Sc0.5Y0.5Si (space group Cmcm), random alloy by r2SCAN meta-GGA -> mixing energy 30.1 meV/atom, interaction parameter 0.241 eV per shared site, density 3.95 g/cm³, volume above Vegard's law 0.5 %
Hg0.486Zn0.514Se (space group F-43m), random alloy by r2SCAN+rVV10 -> mixing energy 12.5 meV/atom, interaction parameter 0.100 eV per shared site, density 6.88 g/cm³, volume above Vegard's law -0.5 %
Co2Fe0.25Mn0.75Al (space group Fm-3m), randomly mixed alloy by r2SCAN meta-GGA -> mixing energy -1.6 meV/atom, interaction parameter -0.034 eV per shared site, net spin moment 1.10 μB/atom, density 7.32 g/cm³, volume above Vegard's law 0.0 %
Hf0.5Zr0.5N (space group Fm-3m), random alloy by r2SCAN meta-GGA -> mixing energy -5.6 meV/atom, interaction parameter -0.045 eV per shared site, density 10.45 g/cm³, volume above Vegard's law 0.1 %
ScV0.5P0.5O4 (space group I41/amd), randomly mixed alloy by r2SCAN meta-GGA -> mixing energy 4.3 meV/atom, interaction parameter 0.104 eV per shared site, density 3.74 g/cm³, volume above Vegard's law 0.0 %
Ta1.5Nb1.5Sn (space group Pm-3n), randomly mixed alloy by r2SCAN meta-GGA -> mixing energy -0.2 meV/atom, interaction parameter -0.001 eV per shared site, net spin moment 0.00 μB/atom, density 11.82 g/cm³, volume above Vegard's law 0.0 %
Sc0.5Hf0.5N (space group Fm-3m), randomly mixed alloy by r2SCAN meta-GGA -> mixing energy -76.7 meV/atom, interaction parameter -0.614 eV per shared site, density 9.12 g/cm³, volume above Vegard's law -0.3 %
Sn0.119Ge0.881O2 (space group P42/mnm), randomly mixed alloy by r2SCAN meta-GGA -> mixing energy 20.6 meV/atom, interaction parameter 0.588 eV per shared site, density 6.33 g/cm³, volume above Vegard's law 0.2 %
Y3.75Sc1.25Ge3 (space group P63/mcm), randomly mixed alloy by r2SCAN meta-GGA -> mixing energy 24.9 meV/atom, interaction parameter 0.213 eV per shared site, density 5.26 g/cm³, volume above Vegard's law 0.5 %
TiAlO3 (space group P-1), randomly mixed alloy by r2SCAN+U -> mixing energy 59.6 meV/atom, interaction parameter 0.596 eV per shared site, density 4.23 g/cm³, volume above Vegard's law 0.3 %
Mg0.75Cu0.25WO4 (space group P2/c), randomly mixed alloy by r2SCAN meta-GGA -> mixing energy 5.9 meV/atom, interaction parameter 0.188 eV per shared site, density 7.15 g/cm³
Al3.778Rh0.222C3 (space group R-3m), randomly mixed alloy by r2SCAN meta-GGA -> mixing energy 60.5 meV/atom, interaction parameter 2.017 eV per shared site, density 3.30 g/cm³, volume above Vegard's law 0.5 %
Ca0.125Y0.875VO3 (space group Pnma), randomly mixed alloy by r2SCAN+U -> mixing energy 0.4 meV/atom, interaction parameter 0.018 eV per shared site, net spin moment 0.38 μB/atom, density 5.38 g/cm³, volume above Vegard's law -0.1 %
CuAl0.1Sc0.9O2 (space group P63/mmc), randomly mixed alloy by r2SCAN meta-GGA -> mixing energy 15.1 meV/atom, interaction parameter 0.669 eV per shared site, density 4.64 g/cm³, volume above Vegard's law 0.0 %
Pt0.743Po0.257S2 (space group P-3m1), randomly mixed alloy by r2SCAN+rVV10 -> mixing energy 56.4 meV/atom, interaction parameter 0.885 eV per shared site, density 6.93 g/cm³, volume above Vegard's law 2.6 %
Bi12Ti0.333Sn0.667O20 (space group I23), randomly mixed alloy by r2SCAN meta-GGA -> mixing energy 0.0 meV/atom, interaction parameter 0.003 eV per shared site, density 9.03 g/cm³, volume above Vegard's law 0.0 %
(Ga0.25Rh0.75)2O3 (space group R-3c), randomly mixed alloy by r2SCAN meta-GGA -> mixing energy 16.5 meV/atom, interaction parameter 0.219 eV per shared site, density 7.60 g/cm³, volume above Vegard's law 0.3 %
Zn(Ta0.25Sb0.75)2O6 (space group P42/mnm), randomly mixed alloy by r2SCAN meta-GGA -> mixing energy 2.7 meV/atom, interaction parameter 0.064 eV per shared site, density 7.05 g/cm³, volume above Vegard's law 0.2 %
HgMgS (Hg fraction 0.745) (space group F-43m), randomly mixed alloy by r2SCAN+rVV10 -> mixing energy 6.0 meV/atom, interaction parameter 0.063 eV per shared site, density 6.30 g/cm³, volume above Vegard's law -0.2 %
Ge0.976Zr0.024O2 (space group P42/mnm), randomly mixed alloy by r2SCAN meta-GGA -> mixing energy 10.2 meV/atom, interaction parameter 1.313 eV per shared site, density 6.19 g/cm³, volume above Vegard's law 0.1 %